At the r2SCAN level, Ba3NpZr2O9 (P-3m1) shows a distance to the next valence band of its spin of 0.00 eV.